Formula & Space group & Case & Functional & Remark & Result \\
\hline
Y$_{4}$PdS$_{3}$ & No. 65 & - & r2SCAN & - & enthalpy of formation -1.89 eV per atom \\
GaAl$_{3}$As$_{4}$ & No. 215 & Mg replacing Al, in the growth limit that most favours this defect & r2SCAN with HSE06 band edges & - & midgap formation energy 0.44 eV \\
Ta$_{3}$SBr$_{7}$ & No. 8 & Te replacing Br, on the 2a site, fractional coordinates 0.44, 0, 0.27 & r2SCAN+rVV10 with HSE06 band edges & - & number of singly occupied orbitals in the +1 charge state 0.00; number of singly occupied orbitals in the 0 charge state 1; number of singly occupied orbitals in the -1 charge state 0.00 \\
C$_{6}$H$_{11}$Cl$_{5}$OZr & No. 2 & - & r2SCAN+rVV10 & - & energy above the convex hull 69 meV/atom; cohesive energy 4.33 eV per atom; crystal density 1.92 g/cm^3 \\
EuVO$_{4}$ & No. 141 & - & HSE06+D3 & - & enthalpy of formation -2.87 eV per atom \\
HfTiC & No. 129 & - & LAK & doubtful: it includes the strain energy of another functional's geometry & enthalpy of formation -0.28 eV per atom \\
Lu$_{4}$S$_{3}$O$_{4}$ & No. 38 & at the lattice parameters of Y$_{4}$S$_{3}$O$_{4}$ & r2SCAN & - & lowest zone-center optical phonon frequency (negative if imaginary) 42.41 cm⁻¹; ε$_{∞}$ (isotropic average) 5.701; directionally averaged long-wavelength refractive index 2.388 \\
SrCu$_{2}$In$_{2}$ & No. 12 & - & r2SCAN & - & intraband plasma frequency 5.30 eV; √⟨v_F²⟩ 6.68 ×10⁵ m/s; interconnect figure of merit ρλ 12.9 ×10⁻¹⁶ Ω m²; minimum plasma frequency 4.68 eV; ħω_p (max) 5.67 eV; resistivity–mean free path product along the best axis 11.9 ×10⁻¹⁶ Ω m² \\
AcPO4 & P21/c & - & r2SCAN & - & energy above the convex hull 0.0 meV/atom; cohesive energy 6.38 eV per atom; crystal density 6.45 g/cm^3; heat of formation with spin-orbit effects included -3.329 eV per atom \\
(NO$_{2}$)ClO$_{4}$ & No. 15 & - & HSE06 & - & theoretical energy gap 3.85 eV \\
Be2GeSiAs4 & I-4 & Sb on Ge's site, in the growth that favours it most & r2SCAN with HSE06 band edges & - & midgap formation energy 0.87 eV \\
MgSnO$_{3}$ & No. 161 & - & r2SCAN & - & G$_{H}$ 99.87 GPa; VRH Young's modulus 252.2 GPa; elastic stiffness c11 317.3 GPa; elastic stiffness c12 121.7 GPa; elastic stiffness c13 107.7 GPa \\
BaRuRhP$_{2}$ & No. 119 & - & r2SCAN & - & Ba 5d partial density of states at the Fermi level per eV per Ba atom 0.39; Ru 4d partial density of states at the Fermi level per eV per Ru atom 0.35; Rh 4d partial density of states at the Fermi level per eV per Rh atom 0.22; P 3p partial density of states at the Fermi level per eV per P atom 0.20 \\
Zr$_{7}$Mo & No. 123 & - & PBEsol & - & lowest zone-center optical phonon frequency (negative if imaginary) 18.52 cm⁻¹ \\
Cs$_{2}$PtSb$_{2}$ & No. 63 & - & r2SCAN+rVV10 & - & B/G ratio 2.29; longitudinal sound velocity v$_{L}$ 2.20 km s⁻¹; transverse acoustic velocity 1.16 km s⁻¹; average sound velocity 1.29 km s⁻¹; Θ$_{D}$ 114 K; κ$_{ph}$,min 0.22 W/m·K \\
Cu$_{2}$SiTe$_{3}$ & No. 9 & (100) surface plane & r2SCAN+rVV10 & may be polar & E$_{surf}$ 0.52 J/m^2 \\
AgMg$_{2}$InTe$_{4}$ & No. 121 & Te monovacancy & r2SCAN+rVV10 with HSE06 band edges & - & number of singly occupied orbitals in the +2 charge state 0.00; number of singly occupied orbitals in the 0 charge state 0.00; number of singly occupied orbitals in the -1 charge state 1 \\
ZnGa$_{2}$Se$_{2}$S$_{2}$ & No. 5 & - & r2SCAN & - & energy above the convex hull 6 meV/atom; cohesive energy 3.41 eV per atom; crystal density 4.48 g/cm^3 \\
Ra$_{2}$HfSe$_{4}$ & No. 139 & - & r2SCAN+rVV10 shifted to the HSE06 gap & - & ordinary index n$_{o}$ at 589 nm (E ⊥ c) 3.00; refractive index n in the crystallographic c direction at λ = 589 nm 2.89 \\
BiIn4Te3 & I4/mmm & - & r2SCAN+rVV10 & - & interband part of Im ε(ω) at a photon energy of 3 eV 14; interband part of Im ε(ω) at a photon energy of 5 eV 5.8 \\
Sr3ScZr2As6 & C2/m & - & r2SCAN+rVV10 & - & electronic density of states at the Fermi level N(E$_{F}$) 0.23 per eV per atom \\
CuMgRhF$_{6}$ & No. 102 & - & r2SCAN & without LO-TO splitting & highest Γ-point phonon frequency 528 cm⁻¹ \\
Hf2Co2Ni & Immm & - & r2SCAN & - & magnetic moment per atom 0.00 μB per atom \\
Sc$_{2}$Pd$_{3}$Zn & No. 164 & - & r2SCAN & - & mean Bader charge on scandium atoms 1.62 e; mean Bader charge on palladium atoms -1.14 e; mean Bader charge on zinc atoms 0.18 e \\
CaSn$_{4}$Te$_{5}$ & No. 139 & temperature: 300, mass of: Ca, mass: 118.7 & Boltzmann equation in r2SCAN+rVV10, with Ca's mass set to 118.7 & - & relative coherence contribution to the lattice thermal conductivity at 300 K (BTE, r2SCAN, one element's mass changed) 21.13 %; four-phonon contribution to the total scattering rate of heat-carrying phonons at 300 K with one element's mass modified (BTE, r2SCAN) 30.6 %; mean free path Λ$_{50}$ at which the normalized cumulative κ$_{lat}$ reaches 0.5 (r²SCAN BTE, one element's mass modified, T = 300 K) 3.0 nm; κ$_{L}$ along a at 300 K (BTE, r2SCAN, one element's mass modified) 1.73 W/m·K; κ$_{L}$ along b at 300 K (r2SCAN, phonon BTE, modified mass for one element) 1.73 W/m·K; phonon thermal conductivity in the c direction at 300 K from the BTE with r2SCAN force constants and one element assigned a different mass 0.97 W/m·K \\
La$_{3}$IrPt$_{2}$Zn$_{3}$ & No. 189 & - & r2SCAN & - & interband part of Im ε(ω) at a photon energy of 3 eV 12; interband part of Im ε(ω) at a photon energy of 5 eV 7.9 \\
Na$_{2}$Ba$_{2}$UO$_{2}$S$_{4}$ & No. 2 & Ba monovacancy & r2SCAN with HSE06 band edges & further charges may be stable & (2+/0) transition level above the valence band 0.77 eV; (2+/0) transition level below the conduction band 1.79 eV; (0/2-) transition level above the valence band 1.16 eV; (0/2-) transition level below the conduction band 1.40 eV \\
GaHf$_{3}$N$_{2}$ & No. 194 & - & r2SCAN & - & C$_{11}$ 379 GPa; C$_{12}$ 102 GPa; C$_{13}$ 125 GPa; C$_{33}$ 317 GPa; C$_{44}$ 138 GPa \\
SrAg$_{6}$Sn$_{6}$ & No. 71 & - & r2SCAN & - & interband part of Im ε(ω) at a photon energy of 0.5 eV 110; interband part of Im ε(ω) at a photon energy of 0.75 eV 69; interband part of Im ε(ω) at a photon energy of 1 eV 41; interband part of Im ε(ω) at a photon energy of 1.25 eV 36; interband part of Im ε(ω) at a photon energy of 1.5 eV 33; interband part of Im ε(ω) at a photon energy of 2 eV 26 \\
Ca3RuCu2 & P-1 & - & r2SCAN & the magnetic order is undecided & magnetic moment per atom 0.13 μB per atom \\
YPdGe & No. 44 & - & r2SCAN & - & crystal density 7.63 g/cm^3; energy relative to competing phases -51 meV/atom; cohesive energy 5.08 eV per atom; total DOS at the Fermi energy 0.36 per eV per atom \\
Cr$_{3}$BO$_{6}$ & No. 62 & - & r2SCAN+U & - & V$_{zz}$(B) -0.38 ×10²¹ V/m²; asymmetry parameter η of the B EFG tensor 0.08; modulus of the boron nuclear quadrupole coupling e²Qq/h 0.375 MHz; highest NQR transition frequency for B 0.188 MHz \\